Simulation summary

compound	symmetry	theory	unit cell volume [Å³]	number of atoms in the cell	volume per atom [Å³]
K2TlPO4	Imm2	r2SCAN	274.9	16	17.18